When ZrNbRu (No. 107) is calculated with DFT-HSE06, the lowest optical phonon at the zone centre (negative if imaginary) is 159.5 cm⁻¹. We ran DFT-r2SCAN on CoFeRhS₄ (No. 91) and found that its shear modulus is 43.8 GPa, its Young's modulus is 112 GPa, its Poisson ratio is 0.28, its density is 4.83 g/cm³, its hydrostatic bulk modulus is 86.3 GPa and its universal anisotropy index is 0.01. We ran OFR2 on ScZrPd6 (P4/mmm) (remark: doubtful) and found that its density of states within about 0.4 eV of the Fermi level is 0.355 states/eV per atom. When Pna21 CdP2(100) on Pbcm TlF(100) is calculated with r2SCAN+rVV10 with HSE06 band edges, the valence offset (film less substrate) is 1.46 eV and the conduction offset (film less substrate) is 0.08 eV.